Q: What does r2SCAN+rVV10 give for tetragonal Bi3GaAg3Sc (P4mm, no. 99)?
A: The volume of the unit cell (Z = 10) is 1950 Å³ and the volume per atom is 24.37 Å³.

Q: What does rigid-ion Morse (force field) give for orthorhombic ZrSc2SiO7 (Cmc21, no. 36)?
A: The volume of the unit cell is 530.3 Å³, the number of formula units Z is 4 and the volume per atom is 12.05 Å³.

Q: What does DFT (PBEsol) give for TiWRu3Co2Ni (I212121)?
A: The volume of the unit cell is 401.7 Å³, the number of atoms in the cell is 32 and the volume per atom is 12.55 Å³.

Q: What does DFT (PBE) give for orthorhombic Mg3AsSb (Pmm2, no. 25)?
A: The volume of the unit cell (5 atoms) is 134.8 Å³ and the volume per atom is 26.97 Å³.

Task: estimate the rev-vdW-DF2 result for rhombohedral GeBi2Te4 (R-3m, no. 166).
Answer: volume of the unit cell (hexagonal axes) 682.6 Å³ and number of atoms in the cell 21

Q: What does r2SCAN+rVV10 give for orthorhombic PdK2O2 (Immm, no. 71)?
A: The volume of the unit cell (Z = 2) is 157.7 Å³.

Task: estimate the vdW-DF3-opt1 result for In2B2NAs3 (Amm2).
Answer: volume of the unit cell (16 atoms) 283.2 Å³

Q: What does DFT (r2SCAN) give for hexagonal Sn4Ga2Mn6Lu (P6/mmm, no. 191)?
A: The volume of the unit cell is 232.8 Å³, the number of atoms in the cell is 13 and the volume per atom is 17.91 Å³.